Calculated properties

Within r2SCAN meta-GGA, Hg4CdSe2Te3 in I-4m2 is found to have a unit-cell volume of 660.7 Å³ and a number of formula units Z of 2.
Within DFT (PBEsol), CdSiCS in P3m1 is found to have a unit-cell volume of 61.80 Å³ and a number of formula units Z of 1.
Al6Pt3Li2 in Immm was studied in r2SCAN meta-GGA, where its unit-cell volume (22 atoms) equals 324.3 Å³.
hafnium silicate in F-43m was studied in MACE-MPA-0+D3(BJ) (machine-learned potential), where its unit-cell volume (Z = 4) equals 558.2 Å³.
Within DFT (PBEsol), CuMgO2 in P-6m2 is found to have a unit-cell volume (Z = 1) of 43.18 Å³ and a volume per atom of 10.80 Å³.
Zr3HfO8 in I-42m was studied in DFT (PBEsol), where its unit-cell volume equals 264.5 Å³ and its number of formula units Z equals 2.
Within DFT (PBE), LaCa2Ba3Si3 in P4/nmm is found to have a unit-cell volume of 612.9 Å³, a number of atoms in the cell of 18 and a volume per atom of 34.05 Å³.
Within optB88-vdW, Zn3As2 in P42/nmc is found to have a unit-cell volume (Z = 8) of 846.0 Å³.
NaAs4N3O6 in P6/mmm was studied in rev-vdW-DF2, where its unit-cell volume equals 222.8 Å³ and its number of atoms in the cell equals 14.
marcasite FeTe2 in Pnnm was studied in DFT (PBE), where its unit-cell volume (6 atoms) equals 127.9 Å³.
Within DFT (PBEsol), Zr3HfN in Pm-3m is found to have a unit-cell volume of 91.19 Å³ and a number of formula units Z of 1.
palladium was studied in DFT (PBE), where its unit-cell volume equals 61.23 Å³, its number of atoms in the cell equals 4 and its volume per atom equals 15.31 Å³.